First-principles data

Ta₂Nb₁₀InSn₃ [Pmmm] was studied in DFT-r2SCAN, where its Drude plasma frequency equals 3.01 eV, its root-mean-square Fermi velocity equals 2.25 ×10⁵ m/s, its ρ·λ equals 13.2 ×10⁻¹⁶ Ω m², its lowest Drude plasma frequency equals 2.86 eV, its ħω_p (max) equals 3.19 eV and its ρ_0λ along the best axis equals 12.6 ×10⁻¹⁶ Ω m².
La3PtAg2 [Cmmm] was studied in DFT-r2SCAN, where its Drude plasma frequency equals 3.57 eV, its root-mean-square Fermi velocity equals 3.90 ×10⁵ m/s, its ρ·λ equals 16.5 ×10⁻¹⁶ Ω m², its lowest Drude plasma frequency equals 3.06 eV, its ħω_p (max) equals 4.02 eV and its ρ_0λ along the best axis equals 13.1 ×10⁻¹⁶ Ω m².
LaPdAgSn2 [I-4m2] was studied in DFT-r2SCAN, where its Drude plasma frequency equals 5.19 eV, its root-mean-square Fermi velocity equals 8.09 ×10⁵ m/s, its ρ·λ equals 15.3 ×10⁻¹⁶ Ω m², its lowest Drude plasma frequency equals 4.61 eV, its ħω_p (max) equals 6.19 eV and its ρ_0λ along the best axis equals 11.0 ×10⁻¹⁶ Ω m².
Ba₃Ga₂NbO₉ [P3̄m1] was studied in DFT-r2SCAN, where its Drude plasma frequency equals 1.27 eV, its root-mean-square Fermi velocity equals 2.00 ×10⁵ m/s, its ρ·λ equals 64.3 ×10⁻¹⁶ Ω m², its lowest Drude plasma frequency equals 0.38 eV, its ħω_p (max) equals 1.53 eV and its ρ_0λ along the best axis equals 44.6 ×10⁻¹⁶ Ω m².
Within DFT-r2SCAN, Tm₂Zn₁₇ [P6₃/mmc] is found to have a Drude plasma frequency of 4.11 eV, a root-mean-square Fermi velocity of 6.50 ×10⁵ m/s, a ρ·λ of 20.4 ×10⁻¹⁶ Ω m², a lowest Drude plasma frequency of 4.03 eV, a ħω_p (max) of 4.27 eV and a ρ_0λ along the best axis of 19.2 ×10⁻¹⁶ Ω m².
Zr3NiPd3As4 [Pm] was studied in DFT-r2SCAN, where its Drude plasma frequency equals 1.05 eV, its root-mean-square Fermi velocity equals 2.63 ×10⁵ m/s, its ρ·λ equals 126 ×10⁻¹⁶ Ω m², its lowest Drude plasma frequency equals 0.82 eV, its ħω_p (max) equals 1.19 eV and its ρ_0λ along the best axis equals 104 ×10⁻¹⁶ Ω m².
La2Rh6P [Fm-3m] was studied in DFT-r2SCAN, where its Drude plasma frequency equals 4.12 eV, its root-mean-square Fermi velocity equals 3.47 ×10⁵ m/s, its ρ·λ equals 11.1 ×10⁻¹⁶ Ω m² and its current spin polarization equals -17 %.
Y₄IrSe₃ [Cmmm] was studied in DFT-r2SCAN, where its Drude plasma frequency equals 2.25 eV, its root-mean-square Fermi velocity equals 3.54 ×10⁵ m/s, its ρ·λ equals 37.6 ×10⁻¹⁶ Ω m², its lowest Drude plasma frequency equals 1.04 eV, its ħω_p (max) equals 3.08 eV and its ρ_0λ along the best axis equals 20.2 ×10⁻¹⁶ Ω m².
CaCuSb [P6₃/mmc] was studied in DFT-r2SCAN, where its Drude plasma frequency equals 0.39 eV, its root-mean-square Fermi velocity equals 2.75 ×10⁵ m/s, its lowest Drude plasma frequency equals 0.23 eV, its ħω_p (max) equals 0.44 eV and its ρ_0λ along the best axis equals 897 ×10⁻¹⁶ Ω m².
Within DFT-r2SCAN, Hf₂Ti₃Zn₃ [Pmmm] is found to have a Drude plasma frequency of 2.57 eV, a root-mean-square Fermi velocity of 2.70 ×10⁵ m/s, a ρ·λ of 21.7 ×10⁻¹⁶ Ω m², a lowest Drude plasma frequency of 1.78 eV, a ħω_p (max) of 2.95 eV and a ρ_0λ along the best axis of 17.6 ×10⁻¹⁶ Ω m².
Within DFT-r2SCAN, Zr5AlSb2 [I4/mcm] is found to have a Drude plasma frequency of 2.72 eV, a root-mean-square Fermi velocity of 3.46 ×10⁵ m/s, a ρ·λ of 24.9 ×10⁻¹⁶ Ω m², a lowest Drude plasma frequency of 1.86 eV, a ħω_p (max) of 3.92 eV and a ρ_0λ along the best axis of 13.3 ×10⁻¹⁶ Ω m².
Ca3Ga9Ge2 [Immm] was studied in DFT-r2SCAN, where its Drude plasma frequency equals 4.68 eV, its root-mean-square Fermi velocity equals 7.21 ×10⁵ m/s, its ρ·λ equals 17.7 ×10⁻¹⁶ Ω m², its lowest Drude plasma frequency equals 4.55 eV, its ħω_p (max) equals 4.76 eV and its ρ_0λ along the best axis equals 17.2 ×10⁻¹⁶ Ω m².
La5RuZn2 [Pbam] was studied in DFT-r2SCAN, where its Drude plasma frequency equals 2.08 eV, its root-mean-square Fermi velocity equals 2.25 ×10⁵ m/s, its ρ·λ equals 27.3 ×10⁻¹⁶ Ω m², its lowest Drude plasma frequency equals 1.74 eV, its ħω_p (max) equals 2.59 eV and its ρ_0λ along the best axis equals 18.1 ×10⁻¹⁶ Ω m².
Within DFT-r2SCAN, Sc₆Sn₂P [P6̄2m] is found to have a Drude plasma frequency of 2.15 eV, a root-mean-square Fermi velocity of 2.12 ×10⁵ m/s, a ρ·λ of 25.3 ×10⁻¹⁶ Ω m², a lowest Drude plasma frequency of 1.72 eV, a ħω_p (max) of 2.82 eV and a ρ_0λ along the best axis of 15.8 ×10⁻¹⁶ Ω m².
Ca₂AlGe [Amm2] was studied in DFT-r2SCAN, where its Drude plasma frequency equals 2.57 eV, its root-mean-square Fermi velocity equals 4.85 ×10⁵ m/s, its ρ·λ equals 38.0 ×10⁻¹⁶ Ω m², its lowest Drude plasma frequency equals 1.35 eV, its ħω_p (max) equals 3.89 eV and its ρ_0λ along the best axis equals 17.3 ×10⁻¹⁶ Ω m².
Cu₃Si [Imm2] was studied in DFT-r2SCAN, where its Drude plasma frequency equals 7.29 eV, its root-mean-square Fermi velocity equals 9.97 ×10⁵ m/s, its ρ·λ equals 9.47 ×10⁻¹⁶ Ω m², its lowest Drude plasma frequency equals 7.16 eV, its ħω_p (max) equals 7.51 eV and its ρ_0λ along the best axis equals 8.68 ×10⁻¹⁶ Ω m².
Ca₃Ni₃Ga₈ [Immm] was studied in DFT-r2SCAN, where its Drude plasma frequency equals 3.66 eV, its root-mean-square Fermi velocity equals 5.05 ×10⁵ m/s, its ρ·λ equals 19.8 ×10⁻¹⁶ Ω m², its lowest Drude plasma frequency equals 3.05 eV, its ħω_p (max) equals 4.51 eV and its ρ_0λ along the best axis equals 12.6 ×10⁻¹⁶ Ω m².
Within DFT-r2SCAN, Y₂Rh₃Ga₅ [Ibam] is found to have a Drude plasma frequency of 2.51 eV, a root-mean-square Fermi velocity of 3.45 ×10⁵ m/s, a ρ·λ of 28.8 ×10⁻¹⁶ Ω m², a lowest Drude plasma frequency of 2.25 eV, a ħω_p (max) of 2.63 eV and a ρ_0λ along the best axis of 25.9 ×10⁻¹⁶ Ω m².
Sr2Pd4In3Ga [P-4m2] was studied in DFT-r2SCAN, where its Drude plasma frequency equals 4.69 eV, its root-mean-square Fermi velocity equals 6.47 ×10⁵ m/s, its ρ·λ equals 15.2 ×10⁻¹⁶ Ω m², its lowest Drude plasma frequency equals 3.24 eV, its ħω_p (max) equals 5.27 eV and its ρ_0λ along the best axis equals 12.0 ×10⁻¹⁶ Ω m².
Within DFT-r2SCAN, Gd₂CuSi₃ [Fmmm] is found to have a Drude plasma frequency of 2.42 eV, a root-mean-square Fermi velocity of 4.19 ×10⁵ m/s, a ρ·λ of 37.8 ×10⁻¹⁶ Ω m², a lowest Drude plasma frequency of 2.17 eV, a ħω_p (max) of 2.62 eV and a ρ_0λ along the best axis of 32.6 ×10⁻¹⁶ Ω m².
Y₄AsTe₃ [Cmmm] was studied in r2SCAN+rVV10, where its Drude plasma frequency equals 3.29 eV, its root-mean-square Fermi velocity equals 5.29 ×10⁵ m/s, its ρ·λ equals 25.6 ×10⁻¹⁶ Ω m², its lowest Drude plasma frequency equals 2.95 eV, its ħω_p (max) equals 3.48 eV and its ρ_0λ along the best axis equals 23.1 ×10⁻¹⁶ Ω m².
Within DFT-r2SCAN, La12Rh2Ir5 [C2/m] is found to have a Drude plasma frequency of 1.75 eV, a root-mean-square Fermi velocity of 2.11 ×10⁵ m/s, a ρ·λ of 36.5 ×10⁻¹⁶ Ω m², a lowest Drude plasma frequency of 1.62 eV, a ħω_p (max) of 1.87 eV and a ρ_0λ along the best axis of 32.3 ×10⁻¹⁶ Ω m².
Within DFT-r2SCAN, La₈Cu₂In [C2/m] is found to have a Drude plasma frequency of 2.43 eV, a root-mean-square Fermi velocity of 2.99 ×10⁵ m/s, a ρ·λ of 26.1 ×10⁻¹⁶ Ω m², a lowest Drude plasma frequency of 1.98 eV, a ħω_p (max) of 2.68 eV and a ρ_0λ along the best axis of 20.6 ×10⁻¹⁶ Ω m².
Within r2SCAN+rVV10, NaVTe₂ [C2/m] is found to have a Drude plasma frequency of 1.52 eV, a root-mean-square Fermi velocity of 2.95 ×10⁵ m/s, a ρ·λ of 78.1 ×10⁻¹⁶ Ω m², a lowest Drude plasma frequency of 0.57 eV, a ħω_p (max) of 2.10 eV and a ρ_0λ along the best axis of 52.0 ×10⁻¹⁶ Ω m².
Within DFT-r2SCAN, Pd₂RhSi [Fmmm] is found to have a Drude plasma frequency of 3.72 eV, a root-mean-square Fermi velocity of 3.59 ×10⁵ m/s, a ρ·λ of 13.8 ×10⁻¹⁶ Ω m², a lowest Drude plasma frequency of 3.55 eV, a ħω_p (max) of 3.84 eV and a ρ_0λ along the best axis of 12.3 ×10⁻¹⁶ Ω m².
CaPdCuGe₂ [I4̄m2] was studied in DFT-r2SCAN, where its Drude plasma frequency equals 5.64 eV, its root-mean-square Fermi velocity equals 7.04 ×10⁵ m/s, its ρ·λ equals 11.7 ×10⁻¹⁶ Ω m², its lowest Drude plasma frequency equals 5.29 eV, its ħω_p (max) equals 6.27 eV and its ρ_0λ along the best axis equals 10.5 ×10⁻¹⁶ Ω m².
Within DFT-r2SCAN, Rh₂Pt₅ [C2/m] is found to have a Drude plasma frequency of 6.54 eV, a root-mean-square Fermi velocity of 4.49 ×10⁵ m/s, a ρ·λ of 6.07 ×10⁻¹⁶ Ω m², a lowest Drude plasma frequency of 6.14 eV, a ħω_p (max) of 6.81 eV and a ρ_0λ along the best axis of 5.61 ×10⁻¹⁶ Ω m².
Within DFT-r2SCAN, Sc₆Ge₂SbSe₃ [C2/m] is found to have a Drude plasma frequency of 3.06 eV, a root-mean-square Fermi velocity of 6.05 ×10⁵ m/s, a ρ·λ of 32.8 ×10⁻¹⁶ Ω m², a lowest Drude plasma frequency of 2.67 eV, a ħω_p (max) of 3.35 eV and a ρ_0λ along the best axis of 28.0 ×10⁻¹⁶ Ω m².
Y₃GaSi₃ [Imm2] was studied in DFT-r2SCAN, where its Drude plasma frequency equals 3.17 eV, its root-mean-square Fermi velocity equals 4.78 ×10⁵ m/s, its ρ·λ equals 24.6 ×10⁻¹⁶ Ω m², its lowest Drude plasma frequency equals 2.44 eV, its ħω_p (max) equals 4.22 eV and its ρ_0λ along the best axis equals 13.7 ×10⁻¹⁶ Ω m².
SrCaCu₂Ge₂ [P3̄m1] was studied in DFT-r2SCAN, where its Drude plasma frequency equals 4.60 eV, its root-mean-square Fermi velocity equals 5.43 ×10⁵ m/s, its ρ·λ equals 15.0 ×10⁻¹⁶ Ω m², its lowest Drude plasma frequency equals 1.65 eV, its ħω_p (max) equals 5.51 eV and its ρ_0λ along the best axis equals 11.1 ×10⁻¹⁶ Ω m².
Co₃CrN₄ [I4̄2m] was studied in DFT-r2SCAN, where its Drude plasma frequency equals 1.93 eV, its root-mean-square Fermi velocity equals 2.29 ×10⁵ m/s, its ρ·λ equals 34.0 ×10⁻¹⁶ Ω m², its lowest Drude plasma frequency equals 1.75 eV, its ħω_p (max) equals 2.02 eV and its ρ_0λ along the best axis equals 31.4 ×10⁻¹⁶ Ω m².
Within DFT-r2SCAN, Ir₅Ga₃ [Cmmm] is found to have a Drude plasma frequency of 4.18 eV, a root-mean-square Fermi velocity of 4.05 ×10⁵ m/s, a ρ·λ of 12.6 ×10⁻¹⁶ Ω m², a lowest Drude plasma frequency of 3.39 eV, a ħω_p (max) of 4.68 eV and a ρ_0λ along the best axis of 9.51 ×10⁻¹⁶ Ω m².